First-principles data

When W₂NdKO₈ in No. 12 (at a temperature of 300 K) is calculated with DFT (r2SCAN), the percentage ratio of third-order to harmonic forces under classical thermal sampling is 14, the four-phonon scattering as a percentage of all scattering of heat-carrying phonons is 6 and the percentage of lattice thermal conductivity from wave-like tunnelling is 10. We ran DFT (r2SCAN) on ordered Sr₀.₅Ca₀.₅SnO₃ in No. 31 (at a temperature of 300 K) and found that its percentage ratio of third-order to harmonic forces under classical thermal sampling is 15, its four-phonon scattering as a percentage of all scattering of heat-carrying phonons is 11 and its percentage of lattice thermal conductivity from wave-like tunnelling is 11.